Within r2SCAN+rVV10, amorphous Nb2O5–Ta2O5–La2O3 (51 mol% Nb2O5, 37 mol% Ta2O5, 12 mol% La2O3) (remark: a learned potential made the glass) is found to have a density of 5.714 g/cm³, a Young's modulus of 71.780 GPa, a mean coordination of the cations of 5.800, a mean bond length of 2.043 Å and a formation energy of -3.025 eV/atom.

tetragonal NdAgTe2 (neodymium silver telluride) (space group P-42_1m) was studied in r2SCANh, where its density equals 6.57 g/cm³ and its energy above competing phases equals 20 meV/atom.

orthorhombic CaAl4As4S (space group Amm2) was studied in r2SCAN meta-GGA, where its density equals 3.46 g/cm³, its energy above competing phases equals 87 meV/atom and its cohesive energy equals 3.99 eV/atom.

Within r2SCAN+rVV10, amorphous SnO2–Al2O3–WO3 (76.3 mol% SnO2, 15.6 mol% Al2O3, 8.1 mol% WO3) (remark: a learned potential made the glass) is found to have a density of 5.956 g/cm³, a Young's modulus of 135.324 GPa, a mean coordination of the cations of 5.612, a mean bond length of 2.000 Å and a formation energy of -2.113 eV/atom.

Nb3CrMn2Ge3 (space group Amm2) was studied in DFT-LDA, where its density equals 8.75 g/cm³, its energy above competing phases equals 24 meV/atom and its states at Fermi level equals 0.52 per eV per atom.

alpha-Zn2V2O7 was studied in r2SCAN meta-GGA, where its density equals 3.95 g/cm³, its energy above competing phases equals -20 meV/atom and its cohesive energy equals 5.17 eV/atom.

orthorhombic Pb2TiS4 (lead titanium sulfide) (space group Pbam) was studied in r2SCAN+rVV10, where its density equals 5.88 g/cm³, its energy above competing phases equals 54 meV/atom and its cohesive energy equals 4.33 eV/atom.

Within r2SCAN meta-GGA, monoclinic Mg2ZrO4 (magnesium zirconium oxide) (space group C2/m) is found to have a density of 3.756 g/cm³, a mean distance to the nearest neighbour of 1.982 Å, a lattice constant a of 10.93 Å, a lattice constant b of 3.335 Å, a lattice constant c of 5.147 Å and a β of the conventional cell of 106.1 °.